DFT results

With LDA+U, we obtain for Ca2 Mg9 Sr1 (R-3m, no. 166) a DOS near EF (about ±0.4 eV) of 0.631 states/eV per atom.
With r2SCAN meta-GGA, we obtain for the point defect V_Sn (q = 0) (site 2 of 4) in Au1 Cu5 Sn4 (P1, no. 1) (30-atom cell) a DOS near EF (about ±0.4 eV) of 0.334 states/eV per atom.